Calculated properties

Q: What does HSE06 give for ZnCr3(SO4)6 (R3)?
A: The magnetic moment is 8.00 μB per formula unit.

Task: estimate the r²SCAN+rVV10 result for Ni3Cu7 (R-3m, rhombohedral) (remark: the magnetic order is undecided).
Answer: magnetic moment 0.00 μB per formula unit

Q: What does r2SCAN give for verneite (Na2Ca3Al2F14)?
A: The magnetic moment is 0.00 μB per formula unit.

Task: estimate the r2SCAN result for BaBe5P4 (P-1).
Answer: magnetic moment 0.00 μB per formula unit

Task: estimate the r2SCAN result for Zr4Ta4N11 (C2/m).
Answer: magnetic moment 0.00 μB per formula unit

Task: estimate the r²SCAN+rVV10 result for SrSbSe2Br (P212121).
Answer: magnetic moment 0.00 μB per formula unit

Task: estimate the r²SCAN+rVV10 result for LiNb2O4Br3 (Cmm2, orthorhombic).
Answer: magnetic moment 0.00 μB per formula unit

Task: estimate the PBEsol result for CsMnOsO6 (P-31m, trigonal) (remark: another spin order may be lower).
Answer: magnetic moment 1.67 μB per formula unit

Q: What does PBE give for CsFe12Zn (Fm-3c, cubic) (remark: another spin order may be lower)?
A: The magnetic moment is 30.31 μB per formula unit.

Task: estimate the optB86b-vdW result for B20 CoSi.
Answer: magnetic moment 0.00 μB per formula unit

Q: What does r2SCAN give for ScPt3B (Cmm2, orthorhombic)?
A: The magnetic moment is 0.00 μB per formula unit.

Task: estimate the r2SCAN result for CaReO3 (Cmcm, orthorhombic).
Answer: magnetic moment 0.00 μB per formula unit

Task: estimate the r²SCAN+rVV10 result for Ga3Br5 (C2/m, monoclinic).
Answer: magnetic moment 0.00 μB per formula unit

Q: What does r²SCAN+U give for CuO (Pm-3m)?
A: The magnetic moment is 0.00 μB per formula unit.

Q: What does PBEsol give for CrTiCN (R3m, rhombohedral) (remark: doubtful; another spin order may be lower)?
A: The magnetic moment is 1.81 μB per formula unit.

Q: What does r2SCAN give for La2ZnNiO6 (R-3, rhombohedral)?
A: The magnetic moment is 0.00 μB per formula unit.

Task: estimate the r2SCAN result for Cr5Te6Se2 (C2/m, monoclinic).
Answer: magnetic moment 14.61 μB per formula unit

Task: estimate the r²SCAN+rVV10 result for pseudobrookite Sc2TiO5.
Answer: magnetic moment 0.00 μB per formula unit

Q: What does r2SCAN give for USn2Sb (P4/mmm, tetragonal)?
A: The magnetic moment is 0.00 μB per formula unit.

Q: What does r²SCAN+rVV10 give for NaIn5Te8 (P-42m)?
A: The magnetic moment is 0.00 μB per formula unit.

Q: What does optB86b-vdW give for UAsSe (P4/nmm, tetragonal)?
A: The magnetic moment is 2.34 μB per formula unit.

Q: What does r²SCAN+U give for RbNiCrF6 (Imma, orthorhombic) (remark: the magnetic order is undecided)?
A: The magnetic moment is 1.00 μB per formula unit.

Task: estimate the PBE result for CaCuBi (P63mc, hexagonal).
Answer: magnetic moment 0.00 μB per formula unit

Q: What does r²SCAN+rVV10 give for FeGa2Te5 (P21/c, monoclinic)?
A: The magnetic moment is 0.00 μB per formula unit.

Q: What does r²SCAN+rVV10 give for pyrochlore Yb2Ti2O7?
A: The magnetic moment is 2.00 μB per formula unit.

Task: estimate the r2SCAN result for Na2TlVO4 (I-42m, tetragonal).
Answer: magnetic moment 0.00 μB per formula unit

Task: estimate the r²SCAN+rVV10 result for BaSrAg4Si2S8 (P222).
Answer: magnetic moment 0.00 μB per formula unit

Task: estimate the PBEsol result for Zr8FeCoZn2 (I4/mmm, tetragonal) (remark: another spin order may be lower).
Answer: magnetic moment 1.29 μB per formula unit

Task: estimate the PBEsol result for RhCo5 (P-62m, hexagonal) (remark: another spin order may be lower).
Answer: magnetic moment 8.92 μB per formula unit

Task: estimate the r²SCAN+rVV10 result for Bi2PtO2 (I4/mmm, tetragonal).
Answer: magnetic moment 0.00 μB per formula unit

Q: What does r²SCAN+rVV10 give for Bi3O2S3 (I4/mmm, tetragonal)?
A: The magnetic moment is 0.00 μB per formula unit.

Task: estimate the r2SCAN result for Sc6C3Sb2HF (P3m1, trigonal).
Answer: magnetic moment 0.00 μB per formula unit